| Formula | Symmetry | Method | Result |
|---|---|---|---|
| Sn3ZnO4 | Amm2 | r2SCAN+D3(BJ) | cell volume (Z = 4) 547.7 Å³; volume per atom 17.12 Å³ |
| CClN | R3m | SevenNet-0+D3(BJ) (machine-learned potential) | cell volume (hexagonal axes, Z = 3) 185.5 Å³ |
| MgZr2CF4 | P-3m1 | PBEsol | cell volume (8 atoms) 109.2 Å³; volume per atom 13.65 Å³ |
| MgCrFe4O8 | Imm2 | PBE+U | cell volume (Z = 2) 317.2 Å³; volume per atom 11.33 Å³ |
| titanium(IV) oxide (TiO2) | P6_3/mmc | PBE | cell volume (12 atoms) 297.6 Å³ |
| RuO3 | Ama2 | r2SCAN+rVV10 | cell volume (16 atoms) 223.4 Å³ |
| Hf3Nb3Au2 | R32 | BEEF-vdW | cell volume (hexagonal axes) 461.5 Å³; number of formula units Z 3 |
| Au3AgBi2In2 | Cm | PBEsol | cell volume 730.6 Å³; number of formula units Z 4 |
| YZrN | P-3m1 | rev-vdW-DF2 | cell volume (Z = 2) 109.8 Å³ |
| SbSeCl | Pm | rVV10 | cell volume 180.1 Å³; number of formula units Z 2 |
| TaVSi2 | P2/m | PET-OMAD-S (machine-learned potential) | cell volume (4 atoms) 56.33 Å³ |
| Ba2ZrTiO6 | Fm-3m | PBEsol | cell volume 539.8 Å³; number of formula units Z 4 |
| Ag2BiSbSe4 | P2/m | rev-vdW-DF2 | cell volume 199.3 Å³; number of atoms in the cell 8 |
| Re3SnAs6 | Cmce | r2SCAN+rVV10 | cell volume (80 atoms) 1383 Å³; volume per atom 17.29 Å³ |
| InSc4N5 | R-3m | r2SCAN | cell volume (hexagonal axes) 348.8 Å³; number of formula units Z 3 |
| RhPt3B4 | C222 | r2SCAN | cell volume (16 atoms) 216.9 Å³ |
| TaNbCo4 | F-43m | MACE-MPA-0 (machine-learned potential) | cell volume 306.3 Å³; number of formula units Z 4; volume per atom 12.76 Å³ |
| MgSbO2F | P21/m | r2SCAN+rVV10 | cell volume (10 atoms) 130.1 Å³ |
| IrGe | Pnma | r2SCAN | cell volume 125.0 Å³; number of formula units Z 4 |
| Mn5O8 | C2/m | r2SCAN+U | cell volume (Z = 2) 273.3 Å³; volume per atom 10.51 Å³ |
| Na2PdO3 | C2/m | CAM-B3LYP | cell volume 261.5 Å³; number of atoms in the cell 24; volume per atom 10.89 Å³ |
| SrAg5Ge2 | Immm | r2SCAN | cell volume 329.4 Å³; number of atoms in the cell 16 |
| CsKLi2Cd2O4 | Cm | PBEsol | cell volume (20 atoms) 323.8 Å³ |
| LaRh2B2C | I4/mmm | SevenNet-l3i5 (machine-learned potential) | cell volume 158.0 Å³; number of formula units Z 2; volume per atom 13.16 Å³ |
| YCo2Si2 | I4/mmm | r2SCAN | cell volume (Z = 2) 144.3 Å³ |
| ZnIn2SnP4 | Amm2 | PET-OMat-S (machine-learned potential) | cell volume (16 atoms) 397.8 Å³; volume per atom 24.86 Å³ |
| AlGa3Sb2As2 | Fmm2 | PET-OMat-S (machine-learned potential) | cell volume 859.3 Å³; number of formula units Z 4; volume per atom 26.85 Å³ |
| GeSiCSn | R3m | PBE | cell volume (hexagonal axes, Z = 3) 228.7 Å³ |
| LaIn2BiTe2S2 | P2/m | PET-OMat-S (machine-learned potential) | cell volume 263.9 Å³; number of atoms in the cell 8 |
| TiNiSi2 | P4/mmm | SevenNet-l3i5 (machine-learned potential) | cell volume (Z = 1) 51.50 Å³ |
| IrPt2Be2Zn | P4/mmm | PBEsol | cell volume 71.64 Å³; number of atoms in the cell 6 |
| plumbous oxide (PbO) | Cmce | rev-vdW-DF2 | cell volume (Z = 8) 358.7 Å³ |